Simulation summary

Q: What does r2SCAN give for GaGeMo (Fdd2, #43)?
A: The total magnetization is 0.00 μB per formula unit.

Task: estimate the PBEsol result for CoInMn (F-43m, #216) (remark: another spin order may be lower).
Answer: net moment per formula unit 4.42 μB